{"compound": "amorphous Ni50W24Ta14B12", "method": "r2SCAN", "remark": "a learned potential made the glass; not converged", "Seebeck coefficient at 300 K [μV K⁻¹]": 0.8}
{"compound": "amorphous Zr50B31Al19", "method": "r2SCAN", "remark": "a learned potential made the glass; not converged", "Seebeck coefficient at 300 K [μV K⁻¹]": 0.9}